Calculated properties

crystal & symmetry & theory & result \\
\hline
Cu2MnGeTe2S2 & No. 5 & r2SCAN & elastic tensor component C44 34.8 GPa; elastic tensor component C55 23.4 GPa; elastic tensor component C66 35.1 GPa; elastic tensor component C15 -9.5 GPa; elastic tensor component C25 1.2 GPa; elastic tensor component C35 8.4 GPa \\
Cmcm sodium tetrafluoroaluminate (010) deposited on Ia-3 indium oxide (110) & - & r2SCAN+rVV10 & ideal work of separation (W_sep) 1.13 J m-2; minimum interfacial distance 2.21 angstrom; interfacial dipole -1.06 eV \\
HfAu4Zn & No. 12 & HSE06 & V/N 17.6 A^3/atom \\
PtAuAg2 & P4mm & RPA@r2SCAN & formation enthalpy 0.01 eV atom⁻¹ \\
ordered Zr0.5Ti0.5Ir & No. 123 & r2SCAN & Js 0.025 T; spin polarization of the density of states at the Fermi level 9 % \\
BaMg6Zn2 & No. 123 & r2SCAN & intensity reflection coefficient at 450 nm 82 %; intensity reflection coefficient at 550 nm 74 %; intensity reflection coefficient at 633 nm 72 %; intensity reflection coefficient at 650 nm 72 % \\
Li4BaCa2Si2N6 & No. 12 & an estimate of Ce³⁺'s light (r2SCAN+U ΔSCF and a learned potential's force constants) & estimated Stokes shift for trivalent cerium 0.30 eV; estimated FWHM of each of the two Ce³⁺ emission bands at 300 K 230 meV \\
RbLiHgTe2 & No. 119 & HSE06 & calculated smallest direct gap 1.39 eV; bandgap calculated with spin–orbit coupling (SOC) 1.16 eV; calculated direct band gap with SOC 1.16 eV \\